{"compound": "C14 Ni3Ti2Si", "method": "r2SCAN meta-GGA", "mean-field estimate of the ordering temperature [K]": 318, "Weiss temperature θW [K]": 318, "bandwidth of spin-wave excitations [meV]": 476}
{"compound": "Co5Zr2B4", "space_group": "Fmmm", "method": "r2SCAN meta-GGA", "net spin moment [μ_B/atom]": 0.0}
{"compound": "WCo2Sr3O9", "space_group": "C2/m", "method": "r2SCAN meta-GGA", "Weiss temperature θW [K]": -360}
{"compound": "CrFr2H4F10", "space_group": "P21/c", "method": "r2SCAN+U", "opposite-spin valence band edge below the VBM [eV]": 1.54, "fully spin-polarised energy range at the bottom of the conduction band [eV]": 1.46}
{"compound": "CaGe2Bi2", "space_group": "P-1", "method": "r2SCAN meta-GGA", "average volume per atom [A^3/atom]": 28}
{"compound": "Sr2Pb", "space_group": "Pnma", "method": "HSE06 + spin-orbit coupling", "intrinsic electrical conductivity divided by the relaxation time at 600 K [×10¹⁸ per Ω m s]": 0.63, "intrinsic electrical conductivity divided by the relaxation time at 900 K [×10¹⁸ per Ω m s]": 1.5}
{"compound": "Sn4Pt3IrSr2", "space_group": "P-4m2", "method": "r2SCAN meta-GGA", "spectral width of the indefinite-permittivity range [eV]": 0.00, "mean imaginary dielectric constant ε₂ due to interband transitions at wavelengths of 800 to 2500 nm": 36}
{"compound": "Ti2ZrSb", "space_group": "Cmcm", "method": "r2SCAN meta-GGA", "largest magnetic moment from the spin density integrated over an atomic sphere [μB]": 0.71}
{"compound": "U2CeK3Te6", "space_group": "C2/m", "method": "r2SCAN+rVV10", "separation of the two highest valence bands in the VBM spin channel [eV]": 0.00}
{"compound": "TaTiGaO6", "space_group": "P42nm", "method": "r2SCAN meta-GGA", "bulk elastic modulus [GPa]": 236}
{"compound": "C7H5NO4", "space_group": "P-1", "method": "r2SCAN+rVV10", "mean Bader effective charge QB of C [e]": 0.28, "mean Bader effective charge QB of H [e]": 0.22, "mean Bader effective charge QB of O [e]": -0.86, "mean Bader effective charge QB of N [e]": 0.40}
{"compound": "TaAsO5", "space_group": "P4/nmm", "method": "HSE06 hybrid DFT", "theoretical min. direct gap [eV]": 6.081}
{"compound": "Ru7Ti2", "space_group": "Fmmm", "system": "at the lattice parameters of Ti2Al7", "method": "rMS-RPBEl", "DOS near EF (about ±0.2 eV) [states/eV per atom]": 1.509}
{"compound": "Ca3In2Sb4", "space_group": "Pnnm", "method": "r2SCAN+rVV10", "5s-projected electron count per In site in the occupied bands": 1.1, "In 5s-band center vs. VBM (occupied states) [eV]": -6.47, "5p-projected electron count per In site in the occupied bands": 1.9, "5s-projected electron count per Sb site in the occupied bands": 1.7, "Sb 5s-band center vs. VBM (occupied states) [eV]": -9.30, "5p-projected electron count per Sb site in the occupied bands": 4.2}
{"compound": "rosiaite-type lead metaantimonate", "method": "r2SCAN meta-GGA", "zz component of the O electric-field-gradient tensor in its principal axis system [×10²¹ V/m²]": -9.29, "O-site field-gradient asymmetry parameter": 0.73, "O quadrupolar coupling magnitude [MHz]": 5.75, "max. NQR freq. (O) [MHz]": 1.59}
{"compound": "Ga4Ni6Ba", "space_group": "P-6m2", "method": "r2SCAN meta-GGA", "CIELAB lightness": 79, "CIELAB a*": -1, "CIE 1976 b* coordinate": 8, "chroma (C*ab)": 8}